[r²SCAN] Mg3RhPt2 (P4/mmm): PDOS(EF) of rhodium 4d orbitals per eV per atom of Rh = 0.38, PDOS(EF) of platinum 5d orbitals per eV per atom of Pt = 0.18
[r²SCAN] CaZn3Al4 (P4/mmm, tetragonal): nearest-neighbour Zn–Zn distance = 2.42 Å, minimum zinc–aluminum bond distance d_min = 2.57 Å, minimum calcium–zinc bond distance d_min = 3.20 Å
[r2SCAN+rVV10] Cu2GeTe3 (Imm2, orthorhombic), neutral missing Te atom (v_Te), site 2b at 0 0.5 0.24, Te-rich: unrelaxed E_form = 2.56 eV, total magnetic moment change ΔM = 0.0 Bohr magnetons
[r²SCAN] ZrTi2Ni9 (R-3m, rhombohedral): PDOS(EF) of zirconium 4d orbitals per eV per atom of Zr = 0.074, PDOS(EF) of titanium 3d orbitals per eV per atom of Ti = 0.19, PDOS(EF) of nickel 3d orbitals per eV per atom of Ni = 0.18
[r2SCAN+U] Sr2MnCrO6 (Fm-3m, cubic): electron occupation of the 3d subshell per manganese atom = 4.8, Mn 3d-band center vs. EF (occupied states) = -4.60 eV, electron occupation of the 3d subshell per chromium atom = 4.0, Cr 3d-band center vs. EF (occupied states) = -3.42 eV, electron occupation of the 2p subshell per oxygen atom = 5.1, O 2p-band center vs. EF (occupied states) = -2.98 eV
[r2SCAN+rVV10] SnSbSe4 (C2/m, monoclinic): N(EF) with SOC = 0.33 per eV per atom
[r2SCAN+rVV10] MgAl2Te4 (I-42m): principal component of the electric field gradient at the magnesium site = -0.34 ×10²¹ V/m², Mg-site field-gradient asymmetry parameter = 0.00, magnitude of the Mg quadrupole coupling constant = 1.65 MHz, highest ν_NQR(Mg) = 0.494 MHz, principal component of the electric field gradient at the aluminum site = 0.092 ×10²¹ V/m², Al-site field-gradient asymmetry parameter = 0.00
[r²SCAN] Ba2SnMo2N4 (P1, triclinic): cell volume per atom = 23.0 Å³ per atom
[r2SCAN+rVV10] vertical ZrSe2/SnS2 heterostructure of monolayers: interlayer binding energy = 13.0 meV/Å², interlayer distance = 3.39 Å, potential step due to the interface dipole = 0.0418 eV
[r2SCAN+U] LiScVCl6 (P-31c, trigonal): calculated minimum vertical gap between the valence and conduction bands = 2.31 eV
[HSE06] Ac2SeSCl2 (P-4m2, tetragonal) (remark: doubtful: it includes the strain energy of another functional's geometry): ΔE_mix vs. F-43m AcSCl and F-43m AcSeCl = 3.259 meV atom⁻¹
[r2SCAN+rVV10] BaSr2Bi2 (P-3m1): rms atomic displacement of barium per Cartesian direction at 0 K = 0.045 Å, rms atomic displacement of strontium per Cartesian direction at 0 K = 0.048 Å, rms atomic displacement of bismuth per Cartesian direction at 0 K = 0.039 Å
[r²SCAN] FePt3Al (C2/c, monoclinic): average atomic basin volume of iron from Bader analysis = 9.7 Å³, average atomic basin volume of platinum from Bader analysis = 19.2 Å³, average atomic basin volume of aluminum from Bader analysis = 5.0 Å³
[r²SCAN] Sc4CoPd2Zn (R-3m, rhombohedral): density of states within about 0.2 eV of the Fermi energy = 0.574 states/eV per atom, isotropic shear modulus μ (Hill approximation) = 43.41 GPa, Hill Young's modulus EH = 115.1 GPa, c11 = 167.6 GPa, c12 = 86.24 GPa, c13 = 79.71 GPa
[AM05] Hf3Si3N8 (C2, monoclinic): CBM effective mass = 0.66 m_0
[HSEsol] Ge2SeTe (R3m), R3m order with 40% unlike pairs: calculated band-gap energy = 0.42 eV
[r2SCAN shifted to the HSE06 gap] TlAc(SeO4)2 (C2/m, monoclinic): static refractive index n(0) = 1.75, optical dielectric constant = 3.07, refractive index at 589 nm = 1.78, long-wavelength Δn = 0.064, birefringence at a wavelength of 589 nm = 0.067, Abbe number Vd = 41
[SCAN+rVV10] LaYO2BrI (Imm2, orthorhombic): cell volume per atom = 23.1 Å³ per atom
[r²SCAN] Y3Cu2Au (P4/mmm): minimum yttrium–copper bond distance d_min = 3.01 Å, minimum yttrium–gold bond distance d_min = 3.08 Å
[r²SCAN] AlPS4 (I-4, tetragonal) (remark: signs depend on the cell's orientation): piezoelectric modulus e14 = -0.01 C m⁻², piezoelectric modulus e15 = 0.00 C m⁻², piezoelectric modulus e31 = -0.17 C m⁻², piezoelectric modulus e36 = -0.18 C m⁻²
[r²SCAN] Ba3ErMn2O9 (P63/mmc), (10-11) surface: surface energy γ = 1.09 J m⁻²
[r2SCAN+rVV10] BaBi5 (Immm, orthorhombic): calculated band-gap energy = 0.00 eV
[r²SCAN] K3ThPa2O9 (P-3m1, trigonal): calculated Eg^SOC = 0.00 eV
[r²SCAN] Sm2Ti2O7 (Fd-3m) (remark: 4f levels left out): ΔE_hull = 28 meV atom⁻¹, mass density = 6.31 g/cm³